Calculated properties

| compound | space group | system | theory | remark | result |
|---|---|---|---|---|---|
| Ba3Ag2Zn2P4 | P-3m1 | holes in the valence band | r2SCAN with spin–orbit coupling | The undoped crystal's own electrons and holes change the coefficient by 10 μV/K or more up to 10²⁰ per cm³ at 300 K, up to 10²⁰ at 600 K and up to 10²⁰ at 900 K, and the second set's often at heavier doping and lower temperature too. Those values hang on the overlap, and on giving electrons and holes the same relaxation time. r2SCAN can close a real gap | Seebeck coefficient at 900 K and a carrier concentration of 1e+20 cm⁻³ 35 μV/K; Seebeck coefficient at 900 K and a carrier concentration of 1e+21 cm⁻³ 57 μV/K |
| Ti4CN3 | I4/mmm | (001) surface | DFT-r2SCAN | - | DFT-r2SCAN CO adsorption energy -0.71 eV |
| NH4ScAs2O7 | P21/c | magnesium replacing scandium, at the chemical potentials of the host's decomposition phases | r2SCAN with HSE06 band edges | further charges may be stable; The perfect crystal gains by a distortion that a defect or a carrier set off in another calculation, so it is probably unstable at 0 K, and these numbers are for the undistorted form | defect formation enthalpy with the Fermi energy at midgap 1.16 eV |
| hexagonal WSe2 (0001)/rhombohedral CaSnF6 (01-12) interface | - | - | r2SCAN+rVV10 | - | W_sep 0.205 J/m²; shortest film–substrate distance 2.97 Å; dipole potential step across the interface 0.376 eV |
| TaRhTe4 | Pmn21 | - | r2SCAN+rVV10 | - | maximum ρλ over the transport axes 294 ×10⁻¹⁶ Ω m² |
| SrCuCrS3 | P21/m | evaluated at temperature T = 600 K | DFT-r2SCAN | - | frequency at which the normalised accumulated lattice thermal conductivity for 100 nm crystallites reaches 50% 51 1/cm; frequency at which the normalised accumulated lattice thermal conductivity for 100 nm crystallites reaches 90% 192 1/cm |
| FeGaO4 | P21/c | - | DFT-HSE06 | not the ground state; doubtful: the gap is so narrow that the bands may be crossed or inverted | theoretical energy band gap 0.14 eV |
| Sc3In | Pmmn | - | DFT-r2SCAN | - | electric field gradient V_zz at In 4.38 ×10²¹ V/m²; asymmetry parameter η of the In EFG tensor 0.30; magnitude of C_Q(In) 81.7 MHz; frequency of the uppermost In NQR line 13.5 MHz |
| Sr3Ba on amorphous HfSiO4 | - | - | DFT-r2SCAN | a learned potential made the glass; this method failed a lab check: effective work function on HfO₂ | effective work function (EWF) 3.593 eV |
| SrCaGeS4 | P21/m | electrons | HSE06 with spin–orbit coupling | - | Seebeck coefficient at 900 K and a carrier concentration of 1e+18 cm⁻³ -688 μV/K; Seebeck coefficient at 900 K and a carrier concentration of 1e+19 cm⁻³ -491 μV/K; Seebeck coefficient at 900 K and a carrier concentration of 1e+20 cm⁻³ -300 μV/K; Seebeck coefficient at 900 K and a carrier concentration of 1e+21 cm⁻³ -138 μV/K |
| Sr3Mn2NbO9 | P-3m1 | - | r2SCAN+U | - | average Bader charge of Sr 1.63 e; average Bader charge of Mn 1.94 e; average Bader charge of Nb 2.82 e; average Bader charge of O -1.29 e |
| CoGa2Al | Cmcm | (110) surface, ending in Al over Co | DFT-r2SCAN | - | vertical relaxation of surface aluminum (negative towards the centre of the slab) -0.39 Å |
| ZrAuGe2 | P4/nmm | - | DFT-r2SCAN | - | bare intraband plasma frequency ħω_p 4.46 eV; minimum Drude plasma frequency over polarization directions 3.90 eV; first (lowest) plasmon energy 16.16 eV; plasmonic figure of merit −ε′/ε″ at 633 nm 0.10; α_s (opaque sample) 38 %; daylight transmission at 10 nm thickness 18 % |
| In2GeSe | I-42d | holes in the valence band | r2SCAN with spin–orbit coupling | The undoped crystal's own electrons and holes change the coefficient by 10 μV/K or more up to 10¹⁸ per cm³ at 300 K, up to 10¹⁹ at 600 K and up to 10²⁰ at 900 K, and the second set's often at heavier doping and lower temperature too. Those values, of which some even have their sign reversed, hang on the gap, and on giving electrons and holes the same relaxation time. r2SCAN usually makes a gap too narrow. HSE06 gives these bands a gap of 0.43 eV | Seebeck coefficient at 300 K and a carrier concentration of 1e+18 cm⁻³ 416 μV/K; Seebeck coefficient at 300 K and a carrier concentration of 1e+19 cm⁻³ 352 μV/K; Seebeck coefficient at 300 K and a carrier concentration of 1e+20 cm⁻³ 185 μV/K; Seebeck coefficient at 300 K and a carrier concentration of 1e+21 cm⁻³ 64 μV/K |
| NiAl(110) on CaTiO3(001) (orthorhombic perovskite structure) | - | - | r2SCAN+rVV10 | - | interface spacing 2.41 Å |
| Ti2NbO6 | P-31m | - | r2SCAN, for the best-conducting or the mean polarisation | - | lowest plasmon excitation energy (polarization-averaged or polarized along the best-conducting direction) 1.29 eV |
| Mg2Zr2C | R-3m | - | DFT-r2SCAN | - | optical absorption per unit volume of a small spherical particle in water between 400 and 700 nm 22 μm²/μm³; optical absorption per unit volume of a small spherical particle in water between 700 and 1350 nm 3.2 μm²/μm³ |
| FeCo3 | I4/mmm | - | DFT-r2SCAN | - | Drude plasma frequency 7.00 eV; rms Fermi velocity ⟨v_F²⟩^(1/2) 5.88 ×10⁵ m/s; λ × ρ_0 7.20 ×10⁻¹⁶ Ω m²; smallest principal plasma frequency 6.86 eV; largest principal value of ω_p 7.07 eV; resistivity × MFP along the best axis 6.77 ×10⁻¹⁶ Ω m² |
| Fr2NaNdBr6 | Fm-3m | - | DFT-HSE06 | 4f levels left out | theoretical energy band gap 5.31 eV |
| Li3Mg5SnAs3 | R3m | - | DFT-r2SCAN | - | electron density-of-states effective mass 0.67 m0; CB effective density of states at 300 K 1.4e+19 cm⁻³; gap to the next-higher conduction band 0.79 eV; hole effective mass m_p* 0.47 m0; hole DOS effective mass 1.4 m0; valence band effective density of states N_v at 300 K 4e+19 cm⁻³ |
| Ag2Ga2TeS3 | C2 | fluorine replacing sulfur, on the 4c site with fractional coordinates (0.25, 0.71, 0.7) | r2SCAN with HSE06 band edges | - | 0–0 transition energy for hole capture starting from charge state -1 1.34 eV; lattice relaxation energy for hole capture by the -1 charge state 0.44 eV; mean phonon energy ħω for hole capture at q = -1 18 meV; classical activation energy for non-radiative capture of a hole by the defect with charge -1 0.46 eV; E_em (radiative h⁺ capture, initial charge -1) 0.90 eV; spectral width of the emission at T = 300 K (h⁺ capture, initial q = -1) 0.36 eV |
| ZnNiAl4O8 | R3m | at 600 K | r2SCAN+U | - | cutoff frequency for 50% of the phonon heat transport 125 1/cm; cutoff frequency for 90% of the phonon heat transport 464 1/cm |
| La8AgZn2 | C2/m | - | DFT-r2SCAN | - | volume 31.5 Å³/atom |
| crystalline Ir3Zn on a-HfO2, with 2 interfacial O atoms per nm² | - | - | DFT-r2SCAN | a learned potential made the glass; this method failed its lab check | effective work function (EWF) 5.189 eV |